Calculated properties

Ti4Ni4Ge2PtSi in Pm, monoclinic by SevenNet-l3i5 (machine-learned potential) => cell volume (Z = 1) 168.3 Å³
Fe3Ni4Pt in I4/mmm by LDA => unit-cell volume (Z = 2) 176.2 Å³
V2CN in R-3m by PET-OMAD-S (machine-learned potential) => unit-cell volume (hexagonal axes) 103.1 Å³, number of atoms in the cell 12
La2NiSi6 in Amm2, orthorhombic by PET-OMat-S (machine-learned potential) => unit cell volume 352.6 Å³, number of formula units Z 2, volume per atom 19.59 Å³
SrCd2 in Imma, orthorhombic by r2SCAN => unit cell volume (Z = 4) 348.4 Å³
HfWTaC3 in P3m1 by PBE => volume of the conventional unit cell (6 atoms) 67.30 Å³
K2P7I11 in P1, triclinic by r2SCAN+rVV10 => unit cell volume (20 atoms) 782.0 Å³
Au in Im-3m, cubic by PET-MAD-S 1.6 (machine-learned potential) => volume of the conventional unit cell (2 atoms) 35.64 Å³, volume per atom 17.82 Å³